Calculated properties

compound & symmetry & case & method & S at carrier concentration 1e+18 cm⁻³ and T = 300 K [μV K⁻¹] & S at carrier concentration 1e+19 cm⁻³ and T = 300 K [μV K⁻¹] & S at carrier concentration 1e+20 cm⁻³ and T = 300 K [μV K⁻¹] & S at carrier concentration 1e+21 cm⁻³ and T = 300 K [μV K⁻¹] \\
\hline
Ba5Nb4O15 & P-3m1 & electrons & HSE06 with spin–orbit coupling & -551 & -355 & -184 & -106 \\
orthorhombic Sr3CaS4 & Cmmm, orthorhombic & hole transport & HSE06 with spin–orbit coupling & 529 & 333 & 158 & 62 \\
augelite (Al2(PO4)(OH)3) & - & hole transport & HSE06 with spin–orbit coupling & 714 & 516 & 318 & 132 \\
Ruddlesden-Popper distrontium titanate & - & hole transport & r2SCAN with spin–orbit coupling & 661 & 464 & 272 & 125 \\